[BEEF-vdW] C12H16Cl2AuN4O2 [P-1], at 4 GPa (remark: doubtful: the average over energy may be far from the value at the Fermi level itself, and can even change the other way): DOS within ~0.4 eV of EF = 0.073 states/eV per atom
[r2SCAN with HSE06 band edges] SrSnO3 [Imma], N on O's site, site 8g at 0.25 0.04 0.25 (remark: The perfect crystal gains by a distortion that a defect or a carrier set off in another calculation, so it is probably unstable at 0 K, and these numbers are for the undistorted form): no. of unpaired e⁻ (charge +1) = 2, no. of unpaired e⁻ (charge 0) = 1, no. of unpaired e⁻ (charge -1) = 0.00
[vdW-DF3-opt2] Hf3AlN2 [Immm] (remark: doubtful: it includes the strain energy of another functional's geometry): formation energy from the elements = -1.0 eV atom⁻¹
[r2SCAN + spin-orbit coupling] tantalum niobium oxide (TaNbO5) [Cc], holes: thermoelectric power at 600 K and a carrier density of 1e+18 cm⁻³ = 772 uV/K, thermoelectric power at 600 K and a carrier density of 1e+19 cm⁻³ = 574 uV/K, thermoelectric power at 600 K and a carrier density of 1e+20 cm⁻³ = 378 uV/K, thermoelectric power at 600 K and a carrier density of 1e+21 cm⁻³ = 193 uV/K
[r2SCAN+rVV10] Ag2ZnBr2Cl2 [Pmn21], (101) face: surface energy per unit area = 0.2 J/m²
[PET-OMAD-S (machine-learned potential)] SrO2 [C2/c]: compression modulus = 76 GPa
[MACE-MPA-0+D3(BJ) (machine-learned potential)] calcium scandium zirconium oxide (CaSc2ZrO6) [R3]: compression modulus = 149 GPa
[r2SCAN+rVV10] Tl3Mg2UTe6 [C2/m]: average atomic basin volume of thallium from Bader analysis = 31.3 Å3, average atomic basin volume of magnesium from Bader analysis = 7.0 Å3, average atomic basin volume of uranium from Bader analysis = 22.0 Å3, average atomic basin volume of tellurium from Bader analysis = 42.6 Å3
[r2SCAN+rVV10] cesium lithium cerium chloride (CsLiCeCl6) [P-31c]: average Bader charge of Cs = 0.90 e, average Bader charge of Li = 0.92 e, average Bader charge of Ce = 2.22 e, average Bader charge of Cl = -0.67 e
[r2SCAN+rVV10] rhombohedral graphite (carbon) [R-3m]: average linear thermal expansion coefficient at 100 K = 4.6 10⁻⁶/K, average linear thermal expansion coefficient at 200 K = 6.6 10⁻⁶/K, average linear thermal expansion coefficient at room temperature = 7.4 10⁻⁶/K, average linear thermal expansion coefficient at 400 K = 8.0 10⁻⁶/K, average linear thermal expansion coefficient at 500 K = 8.4 10⁻⁶/K, average linear thermal expansion coefficient at 700 K = 9.0 10⁻⁶/K [lab value: C (phase not stated): linear thermal expansion coefficient = 1 10⁻⁶/K]
[r2SCAN] vanadium nitride (V3N2) [R-3c]: maximum phonon frequency = 656 cm-1, first moment of the normalized phonon density of states = 392 cm-1, Debye temperature ΘD based on the mean phonon frequency ⟨ω⟩ = 753 K, width of the largest phonon bandgap = 161 cm-1, vibrational zero-point energy = 73.0 meV per atom, constant-volume specific heat capacity at 298 K = 0.507 J/g·K
[r2SCAN+rVV10] non-crystalline Hf20.1Zr11.9Ba2O66 (remark: a learned potential made the glass): specific mass = 7.75 g/cm³